formula	symmetry	method	result
Rb3LiSc2Cl9	P-3m1	DFT-HSE06	maximum absolute local magnetic moment on Sc (atomic-sphere integration) 0.33 Bohr magnetons
MnCs₃Cl₅	I4/mcm	DFT-HSE06	maximum absolute local magnetic moment on Mn (atomic-sphere integration) 4.31 Bohr magnetons
Cr₃Ca₅O₁₃	P1	DFT-HSE06	maximum absolute local magnetic moment on Cr (atomic-sphere integration) 0.77 Bohr magnetons
tungsten pentafluoride (WF₅)	C2/c	DFT-HSE06	maximum absolute local magnetic moment on W (atomic-sphere integration) 0.41 Bohr magnetons